compound & space group & method & result \\
\hline
Ti2V8O15 & C2/c & r2SCAN meta-GGA & conventional cell volume (100 atoms) 1006 Å³ \\
YCu₇O₁₂ & Im3̄ & DFT (PBEsol) & conventional cell volume (Z = 2) 377.0 Å³; volume per atom 9.425 Å³ \\
CsKRb₂Mg₄As₄ & I4mm & r2SCAN+D3(BJ)-ATM+SOC & conventional cell volume 679.3 Å³; number of formula units Z 2; volume per atom 28.30 Å³ \\
K3Ce3HgSe8 & C2/m & r2SCAN+rVV10 & conventional cell volume 939.0 Å³; number of atoms in the cell 30 \\